Calculated properties

formula, space group, system, theory, remark, heat of solution from its element [eV]
δ-TaN, Fm-3m, dilute Sn solute, r2SCAN, it replaces Ta; with a chemical potential of -0.6 eV for the replaced atom, 3.29
WTe2, Pmn21, dilute Ge solute, r2SCAN+rVV10, it replaces Te; with a chemical potential of -0.17 eV for the replaced atom, 0.66
Hf2PdSb3, P-4m2, dilute Rh solute, r2SCAN, it replaces Pd; with a chemical potential of -1.09 eV for the replaced atom, -0.89
Ca5Zn3, I4/mcm, dilute Mn solute, r2SCAN, it replaces Zn; with a chemical potential of -0.51 eV for the replaced atom, 0.58
Heusler Co2MnSi, Fm-3m, dilute Ge impurity, r2SCAN, it replaces Si; with a chemical potential of -1.51 eV for the replaced atom, -0.60
eta-Mo3Fe3N, -, dilute Al impurity, r2SCAN, it replaces Fe; with a chemical potential of 0.0 eV for the replaced atom, -1.32
orthorhombic V3CP, Cmcm, dilute Si impurity, r2SCAN, it replaces P; with a chemical potential of -1.99 eV for the replaced atom, -1.11
fluorite-type PtSn2, Fm-3m, dilute Mn impurity, r2SCAN, it replaces Sn; with a chemical potential of -0.07 eV for the replaced atom, -0.72